Simulation summary

Rb2TlNpF8 (I-4m2) by r2SCAN → absolute local spin moment on Np including SOC 1.69 μB, total m_s (with SOC) 1.88 μB per formula unit
CeCm5N6 (C2/m, #12) by r2SCAN → absolute local spin moment on Ce including SOC 0.19 μB, magnitude of the Cm spin magnetic moment with spin-orbit coupling 6.29 μB
NiPd2Pt (C2/m) by r2SCAN → absolute local spin moment on Ni including SOC 1.13 μB, absolute local spin moment on Pd including SOC 0.31 μB, absolute local spin moment on Pt including SOC 0.31 μB, total m_s (with SOC) 1.93 μB per formula unit
Cd2CoNpO6 (P2_1/c, #14) by r²SCAN+U → absolute local spin moment on Co including SOC 2.57 μB, absolute local spin moment on Np including SOC 1.05 μB, total m_s (with SOC) 3.94 μB per formula unit
RaMn(PO4)2 (C2/m, #12) by r²SCAN+U → absolute local spin moment on Mn including SOC 2.55 μB
Cs2SrVI6 (Fm-3m, #225) by r²SCAN+U+rVV10 → absolute local spin moment on V including SOC 2.68 μB
Fr2NaCaF6 (Fm-3m) by r2SCAN → absolute local spin moment on F including SOC 0.10 μB, total m_s (with SOC) 0.73 μB per formula unit
YbPdP (I41md) by r2SCAN → absolute local spin moment on Yb including SOC 0.14 μB
NaPu2F8 (P-1) by r2SCAN → absolute local spin moment on Pu including SOC 3.86 μB, total m_s (with SOC) 8.69 μB per formula unit
Fr3NpCl6 (C2/m, #12) by r²SCAN+U → absolute local spin moment on Np including SOC 3.57 μB, total m_s (with SOC) 3.88 μB per formula unit
Fr2KYbI6 (Fm-3m, #225) by r²SCAN+rVV10 → absolute local spin moment on Yb including SOC 0.61 μB
NiAlIrO6 (P-31c, #163) by r²SCAN+U → absolute local spin moment on Ni including SOC 1.62 μB, absolute local spin moment on Ir including SOC 0.60 μB, total m_s (with SOC) 0.34 μB per formula unit
AgNi2AuO4 (P-6m2) by r²SCAN+U → absolute local spin moment on Ni including SOC 1.34 μB, absolute local spin moment on Au including SOC 0.15 μB, total m_s (with SOC) 2.12 μB per formula unit
TlCuPO4 (C2/c, #15) by r²SCAN+U → absolute local spin moment on Cu including SOC 0.70 μB
Rb2GaNpBr6 (P2_1/c, #14) by r²SCAN+U → absolute local spin moment on Np including SOC 3.65 μB, total m_s (with SOC) 3.88 μB per formula unit
CaCuCrTe3 (P2_1/m, #11) by r²SCAN+rVV10 → absolute local spin moment on Cr including SOC 3.20 μB
Rh2Pt3Cu3 (Immm) by r2SCAN → absolute local spin moment on Rh including SOC 0.81 μB
europium(III) tungstate (Eu2W3O12) (C2/c, #15) by r2SCAN → absolute local spin moment on Eu including SOC 5.92 μB, total m_s (with SOC) 11.95 μB per formula unit
ScHf3Co4 (Pmmm, #47) by r2SCAN → absolute local spin moment on Sc including SOC 0.25 μB, absolute local spin moment on Hf including SOC 0.21 μB, absolute local spin moment on Co including SOC 1.34 μB, total m_s (with SOC) 3.15 μB per formula unit
Cs6CmS4 (P6_3mc, #186) by r²SCAN+rVV10 → magnitude of the Cm spin magnetic moment with spin-orbit coupling 6.45 μB
Fr3AmSb2O6 (P-3m1, #164) by r2SCAN → absolute local spin moment on Am including SOC 5.28 μB, total m_s (with SOC) 5.82 μB per formula unit
SrLaNiTaO6 (Cm, #8) by r²SCAN+U → absolute local spin moment on Ni including SOC 1.68 μB, total m_s (with SOC) 0.40 μB per formula unit
BaAuF4 (I4/mcm, #140) by r2SCAN → absolute local spin moment on Au including SOC 0.56 μB
NiInTe2 (I-42d, #122) by r²SCAN+rVV10 → absolute local spin moment on Ni including SOC 0.58 μB, total m_s (with SOC) 0.79 μB per formula unit